DFT results

We ran r²SCAN on Li4Sr3SnGeN6 in No. 8 (remark: doubtful: the cell and its end members may not have kept one structure) and found that its formation energy referenced to the C2/m phases of Li4Sr3Ge2N6 and Li4Sr3Sn2N6 is 5.261 meV per atom. When electrons in ZnVO3F in P21/m is calculated with HSE06 with spin–orbit coupling, the (PF/τ)_max (300 K) is 8.8 ×10¹⁰ W/(m K² s), the (PF/τ)_max (600 K) is 21 ×10¹⁰ W/(m K² s) and the (PF/τ)_max (900 K) is 25 ×10¹⁰ W/(m K² s). When Sc2HfN3 in No. 164 is calculated with r²SCAN, the rigidity modulus is 181 GPa, the modulus of elasticity in tension is 431 GPa, the Poisson's ratio ν is 0.19, the density is 7.52 g/cc, the bulk modulus is 232 GPa and the universal anisotropy is 0.00. We ran r²SCAN on YRh3P2 in No. 12 and found that its CIE L* is 77, its a* coordinate in CIELAB color space is 0.00, its CIELAB b* is 3 and its CIELAB chroma is 4. We ran MACE-MPA-0 (machine-learned potential) on Zr4CoPd in No. 123 and found that its lowest q = 0 optical phonon frequency ν_opt (minus sign if imaginary) is 70.37 cm-1. When Y2O2(CN2) in No. 194 (at 300 kelvin) is calculated with r²SCAN, the median MFP of heat-carrying phonons is 22 nm, the median vg (heat carriers) is 3.4 km s⁻¹ and the median relaxation time τ of the heat carriers is 6.1 ps. When RbPb2LaBr8 in No. 10 is calculated with r2SCAN+rVV10, the electric field gradient Vzz at Rb is 1.24 ×10²¹ V/m², the EFG asymmetry (Rb) is 0.43, the Rb quadrupolar coupling constant CQ (absolute value) is 3.99 MHz, the highest-frequency Rb NQR line is 2.06 MHz, the electric field gradient Vzz at Pb is -7.97 ×10²¹ V/m² and the EFG asymmetry (Pb) is 0.85. We ran r²SCAN on K2TeS4 in No. 12 and found that its r²SCAN bandgap excluding SOC is 1.83 eV. When NiCu5Ge2 in Pbam is calculated with r²SCAN, the ρλ product along the least favorable axis is 9.99 ×10⁻¹⁶ Ω m². When Ca9In3O2 in No. 12 is calculated with r²SCAN, the number of interstitial electrons per formula unit is 0.53. We ran r²SCAN on Ca2YAgS4 in No. 10 and found that its C44 is 30.6 GPa, its C55 is 34.3 GPa, its C66 is 38.3 GPa, its C15 is -7.8 GPa, its C25 is 2.9 GPa and its C35 is -0.3 GPa. We ran GGA-PBEsol on HfCo6Si6 in No. 191 and found that its formation enthalpy is -0.67 eV per atom.